DFT results

Compound; Space group; Method; Remark; Result
AsRb2Tl; No. 38; rSCAN; doubtful: it includes the strain energy of another functional's geometry; formation energy from the elements -0.4 eV/atom
Cs3F4Tl; No. 160; DFT (PBEsol); -; volume 26 A^3/atom
BePPbSb; No. 9; DFT (PBEsol); -; calculated electronic band gap 0.0 eV
CrFeNb2; No. 123; DFT (r2SCAN); -; "plasma frequency 5.60 eV; rms Fermi velocity ⟨v_F²⟩^(1/2) 5.32 ×10⁵ m/s; resistivity–mean free path product (ρλ) 8.88 ×10⁻¹⁶ Ω m²; plasma frequency along the direction where it is lowest 5.56 eV; largest intraband plasma frequency 5.61 eV; resistivity–mean free path product along the best axis 8.67 ×10⁻¹⁶ Ω m²"